| Compound | Symmetry | Method | Result |
|---|---|---|---|
| Cu₃S₂Se | P6̄m2, #187 | GGA-PBEsol | unit cell volume 207.6 Å³; number of formula units Z 2 |
| α-cristobalite SiO₂ | P4₁2₁2, #92 | r²SCAN | volume of the conventional unit cell (12 atoms) 172.6 Å³ |